| Compound | Space group | Functional | Result |
|---|---|---|---|
| PbMgC2O6 | R-3, #148 | r2SCAN+rVV10 | volume of the conventional unit cell (hexagonal axes) 342.9 Å³; number of formula units Z 3 |
| ZrMoSi4 | Cmme | PET-OMAD-S (machine-learned potential) | volume of the conventional unit cell (24 atoms) 353.8 Å³ |
| BeNb2B2 | P4/mbm, #127 | r²SCAN | volume of the conventional unit cell (Z = 2) 109.7 Å³ |
| Ti2SSe3 | Pm | r2SCAN+D3(BJ) | volume of the conventional unit cell 127.1 Å³; number of formula units Z 1 |